We ran r2SCAN+rVV10 on HgSnBi₂ [R3̄m, rhombohedral] and found that its Hg-5d N(EF) per eV per Hg atom is 0.032, its Sn-5s N(EF) per eV per Sn atom is 0.10, its Sn-5p N(EF) per eV per Sn atom is 0.28, its Bi-6s N(EF) per eV per Bi atom is 0.021 and its Bi-6p N(EF) per eV per Bi atom is 0.76. We ran r2SCAN+rVV10 on the (11-20) surface of La2Ni3Ge [P-6m2] (8.2 Å film) and found that its E_vac − EF is 3.61 eV.